Calculations on the (010) surface of gold aluminum telluride AuAlTe2 (space group Ibam, #72) (outermost layer Te, subsurface AuAl, from the bulk band edges) with r2SCAN+rVV10 yield an E_vac − E_CBM of 4.0 eV.

With DFT (LDA), we obtain for a Ga2AlP2Sb(010) slab (space group Cm, #8) (4.0 Å film) an E_vac − E_CBM of 3.8 eV.